Within r2SCAN, Sc3Zn2Sn in Cmmm is found to have a V_zz at the Zn nucleus of -1.27 ×10²¹ V/m², an electric field gradient asymmetry η at the zinc nucleus of 0.73, a magnitude of e²qQ/h at the Zn site of 3.75 MHz, a highest Zn NQR frequency of 1.04 MHz, a V_zz at the Sn nucleus of 5.90 ×10²¹ V/m² and an electric field gradient asymmetry η at the tin nucleus of 0.97.

Within r2SCAN+rVV10, CsKCaCl4 in I4mm is found to have a V_zz at the Cs nucleus of -4.33 ×10²¹ V/m², an electric field gradient asymmetry η at the cesium nucleus of 0.00, a magnitude of e²qQ/h at the Cs site of 0.359 MHz, a highest Cs NQR frequency of 0.077 MHz, a V_zz at the K nucleus of -0.72 ×10²¹ V/m² and an electric field gradient asymmetry η at the potassium nucleus of 0.00.

Within r2SCAN+rVV10, Ag3SbSe2S2 in C2 is found to have a V_zz at the S nucleus of 16.2 ×10²¹ V/m², an electric field gradient asymmetry η at the sulfur nucleus of 0.09, a magnitude of e²qQ/h at the S site of 27.3 MHz and a highest S NQR frequency of 13.6 MHz.

Within r2SCAN+U, SrY3Fe4O12 in Pm is found to have a V_zz at the Sr nucleus of -5.43 ×10²¹ V/m², an electric field gradient asymmetry η at the strontium nucleus of 0.48, a magnitude of e²qQ/h at the Sr site of 40.0 MHz and a highest Sr NQR frequency of 6.54 MHz.

Ca2LaNbO6 in R3 was studied in r2SCAN, where its V_zz at the La nucleus equals 12.7 ×10²¹ V/m², its electric field gradient asymmetry η at the lanthanum nucleus equals 0.00, its magnitude of e²qQ/h at the La site equals 63.4 MHz, its highest La NQR frequency equals 13.6 MHz, its V_zz at the Nb nucleus equals 3.02 ×10²¹ V/m² and its electric field gradient asymmetry η at the niobium nucleus equals 0.00.

Within r2SCAN+rVV10, AuSb3S in P21/m is found to have a V_zz at the S nucleus of -7.26 ×10²¹ V/m², an electric field gradient asymmetry η at the sulfur nucleus of 0.44, a magnitude of e²qQ/h at the S site of 12.2 MHz and a highest S NQR frequency of 6.29 MHz.

Within r2SCAN, La2Rh4P3 in I-4m2 is found to have a V_zz at the La nucleus of 4.46 ×10²¹ V/m², an electric field gradient asymmetry η at the lanthanum nucleus of 0.54, a magnitude of e²qQ/h at the La site of 22.2 MHz and a highest La NQR frequency of 4.61 MHz.

Tl2InNpI6 in R3 was studied in r2SCAN+U, where its V_zz at the In nucleus equals 0.83 ×10²¹ V/m², its electric field gradient asymmetry η at the indium nucleus equals 0.00, its magnitude of e²qQ/h at the In site equals 15.4 MHz and its highest In NQR frequency equals 2.57 MHz.